Computed values

r²SCAN gives LaInO3 [P63cm] (remark: signs depend on the cell's orientation) a piezoelectric strain coefficient (d15) of 0.3 pC/N, a piezoelectric strain coefficient (d31) of -1.3 pC/N and a piezoelectric strain coefficient (d33) of 2.7 pC/N.

r²SCAN predicts that TlBe2(BO3)F2 [R32] (remark: signs depend on the cell's orientation) has a piezoelectric strain coefficient (d11) of -0.3 pC/N and a piezoelectric strain coefficient (d14) of -0.3 pC/N.

r²SCAN+rVV10 and r²SCAN predicts that orthorhombic diindium trisulfide [Imm2] (remark: signs depend on the cell's orientation) has a piezoelectric strain coefficient (d15) of -2.8 pC/N, a piezoelectric strain coefficient (d24) of 18.5 pC/N, a piezoelectric strain coefficient (d31) of -1.4 pC/N, a piezoelectric strain coefficient (d32) of 5.7 pC/N and a piezoelectric strain coefficient (d33) of -4.8 pC/N.